Crystal & Space group & System & Functional & Remark & Result \\
\hline
BiIn$_{3}$S$_{4}$ & Cc, #9 & Bi$_{\mathrm{In}}$ center, on the 4a site, fractional coordinates 0.03, 0.39, 0.78 & r2SCAN+rVV10 with HSE06 band edges & further charges may be stable; From another starting structure this defect rearranged the whole cell, so a lower form exists, its energies are upper limits, and its levels may be wrong & emission width at 300 K (hole capture at charge 0) 0.32 eV \\
Ga2AlSb3 & I-4m2 & interstitial Sb & r2SCAN+rVV10 with HSE06 band edges & - & emission width at 300 K (hole capture at charge -1) 0.18 eV \\